First-principles data

InNaS2 (R-3m, rhombohedral); HSE; calculated band gap: 2.83 eV [expt.: band gap 2.3 eV]
Fe2S4V (P-1, triclinic); r²SCAN; calculated band gap: 0.00 eV
IrNbSb (F-43m, cubic); HSE; calculated band gap: 0.00 eV
H4I5NSn (P-42m, tetragonal); HSE; calculated band gap: 1.50 eV
Ga2LiSbSe2 (I-4m2, tetragonal); HSE; calculated band gap: 0.90 eV
TlAuF6 (R-3m); HSE; calculated band gap: 2.30 eV
scheelite-type silver perrhenate; HSE; calculated band gap: 3.61 eV
body-centered cubic niobium, at 8 gigapascals; GGA-PBEsol; calculated band gap: 0.00 eV [expt.: Nb (Im-3m) at ambient pressure: band gap 0 eV (a metal, no gap)]